First-principles data

tetragonal MoSi2 (101)/orthorhombic LaAsTe (001) junction
functional: r²SCAN+rVV10
remark: this method failed a lab check: work of separation
work of separation: 1.29 J/m²

hexagonal C (0001)/orthorhombic BaCO3 (100) junction
functional: r²SCAN+rVV10
remark: this method failed a lab check: work of separation
work of separation: 0.341 J/m²

CuPd(110) on Mo-ended SrMoO3(001) (cubic perovskite structure)
functional: r²SCAN+rVV10
work of separation: 1.92 J/m²
work of adhesion (at most twice the metal's surface energy): 1.92 J/m²
contact angle: 91 degrees
spacing: 2.34 Å

cubic KCl (100)/tetragonal K2PdCl4 (001) junction
functional: r²SCAN+rVV10
work of separation: 0.211 J/m²
shortest distance across: 3.02 Å
interface dipole: 1.23 eV